At the r2SCAN level, the (112̄0) facet of calcium silver fluoride CaAgF₃ (R3c, No. 161) (11.9 Å thick) shows a surface energy σ of 0.5 J/m2.

According to r2SCAN, the (101̄) facet of barium palladium silicide Ba₂PdSi (P2₁/m, No. 11) has a surface energy σ of 0.5 J/m2.